| crystal | symmetry | case | theory | E_RPBE(compound) − E_RPBE(competing-phase mixture) [meV atom⁻¹] |
|---|---|---|---|---|
| TiRu3O6 | R3, rhombohedral | compare: mixture | RPBE against the same mixture relaxed again | 232 |